Computed values

Formula  Space group  Method  Result
PbIF  P4/nmm  r²SCAN+rVV10  unit-cell volume (Z = 2) 157.8 Å³
HfZrC2  R-3m  GGA-PBE  unit-cell volume (hexagonal axes) 153.8 Å³; number of atoms in the cell 12
AuAgIn2  Pm  HSE  unit-cell volume 84.76 Å³; number of formula units Z 1
cubic inverse perovskite Ca3GeO  -  LDA  unit-cell volume 98.45 Å³; number of formula units Z 1